r²SCAN with HSE06 band edges predicts that V(Sc) in AlScN2 (Pmc2_1, orthorhombic) has an unpaired electron number in the q = +3 state of 0.00, an unpaired electron number in the q = +2 state of 1, an unpaired electron number in the q = +1 state of 0.00, an unpaired electron number in the q = -1 state of 2, an unpaired electron number in the q = -2 state of 1 and an unpaired electron number in the q = -3 state of 0.00.
r²SCAN with HSE06 band edges predicts that N on S's site in Li2CdSnS4 (Pmn21) (site 2a at 0 0.68 0.63) has an unpaired electron number in the q = +3 state of 0.00, an unpaired electron number in the q = +2 state of 1, an unpaired electron number in the q = +1 state of 0.00, an unpaired electron number in the q = 0 state of 1 and an unpaired electron number in the q = -1 state of 0.00.
r²SCAN+rVV10 with HSE06 band edges predicts that I(Se) in CsAs2Se3 (Pnma, orthorhombic) (Wyckoff 4c, x = 0.09, y = 0.25, z = 0.59) has an unpaired electron number in the q = +1 state of 0.00, an unpaired electron number in the q = 0 state of 1 and an unpaired electron number in the q = -1 state of 0.00.
r²SCAN with HSE06 band edges gives Si vacancy in Ca4MgSi2N6 (Fddd) an unpaired electron number in the q = -4 state of 0.00.
r²SCAN with HSE06 band edges predicts that Al(Ge) in Ca2GeSiN4 (I-4, tetragonal) has an unpaired electron number in the q = +3 state of 0.00, an unpaired electron number in the q = +2 state of 1, an unpaired electron number in the q = +1 state of 0.00, an unpaired electron number in the q = 0 state of 1 and an unpaired electron number in the q = -1 state of 0.00.
r²SCAN with HSE06 band edges gives V(Zn) in stannite ZnCu2SiS4 (remark: further charges may be stable) an unpaired electron number in the q = 0 state of 2 and an unpaired electron number in the q = -2 state of 0.00.
r²SCAN with HSE06 band edges gives V(Mg) in HgMg3S4 (Pmn2_1, orthorhombic) (at (0.25, 0.67, 0.0) on the 4b Wyckoff position) (remark: further charges may be stable) an unpaired electron number in the q = +3 state of 1, an unpaired electron number in the q = +2 state of 0.00, an unpaired electron number in the q = -1 state of 1 and an unpaired electron number in the q = -2 state of 0.00.
r²SCAN with HSE06 band edges predicts that Na vacancy in NaPrO2 (I41/amd) (remark: further charges may be stable) has an unpaired electron number in the q = 0 state of 1 and an unpaired electron number in the q = -1 state of 0.00.
r²SCAN+rVV10 with HSE06 band edges predicts that Ta on Ge's site in Ge4Se3S (P-1) (site 2i at 0.24 0.62 0.62) has an unpaired electron number in the q = +3 state of 0.00, an unpaired electron number in the q = +2 state of 1, an unpaired electron number in the q = +1 state of 2 and an unpaired electron number in the q = -2 state of 1.
r²SCAN+rVV10 with HSE06 band edges gives Si(Sb) in AgK2SbS4 (Pnn2, orthorhombic) (remark: further charges may be stable) an unpaired electron number in the q = 0 state of 1 and an unpaired electron number in the q = -1 state of 0.00.
r²SCAN with HSE06 band edges gives Nb on Hf's site in Cu2HfTe3 (C2/m) an unpaired electron number in the q = +1 state of 0.00 and an unpaired electron number in the q = 0 state of 1.
r²SCAN+rVV10 with HSE06 band edges predicts that Mn(Mg) in MgCa5Te6 (C2/m, monoclinic) has an unpaired electron number in the q = 0 state of 5.
r²SCAN with HSE06 band edges gives Fe(Cu) in Al3CuAs2Se2 (P-4m2, tetragonal) an unpaired electron number in the q = +1 state of 4 and an unpaired electron number in the q = 0 state of 3.
r²SCAN with HSE06 band edges gives N(O) in yavapaiite-type BaGeP2O8 (crystallographic position 8j, x/a = 0.02, y/b = 0.25, z/c = 0.32) (remark: further charges may be stable) an unpaired electron number in the q = 0 state of 1 and an unpaired electron number in the q = -1 state of 0.00.
r²SCAN with HSE06 band edges predicts that Cs(i) in cubic perovskite CaCsF3 (remark: further charges may be stable) has an unpaired electron number in the q = +1 state of 0.00 and an unpaired electron number in the q = 0 state of 1.
r²SCAN with HSE06 band edges predicts that F(O) in corundum-type Nb2Mg4O9 (6f site at (0.29, 0, 0.25)) (remark: further charges may be stable) has an unpaired electron number in the q = +1 state of 0.00 and an unpaired electron number in the q = 0 state of 1.